| crystal | symmetry | functional | result |
|---|---|---|---|
| Ca2Zn(BO3)2 | C2/m | r2SCAN shifted to the HSE06 gap | refractive index at 589 nm (at 6° from c) 1.74; refractive index at 589 nm (along b) 1.78; refractive index at 589 nm (nearly perpendicular to the bc plane) 1.80 |
| Li5CuF8 | R-3m | r2SCAN shifted to the HSE06 gap | refractive index at 589 nm (across c) 1.52; refractive index at 589 nm (along c) 1.54 |